1. FeS (space group Cmme): r²SCAN+rVV10 layer spacing in the crystal 5.02 Å, shortest contact between layers 3.65 Å
2. RhNiSr2Ge2 (space group Ibam, #72): r²SCAN+rVV10 layer spacing in the crystal 8.81 Å, shortest contact between layers 4.44 Å
3. Sb3Se4 (space group C2/m, #12): r²SCAN+rVV10 layer spacing in the crystal 12.74 Å, shortest contact between layers 3.55 Å